Calculated properties

Task: estimate the r2SCAN+U result for LiFeGe₂O₆ [C2/c, No. 15].
Answer: net moment 0.00 μB/formula unit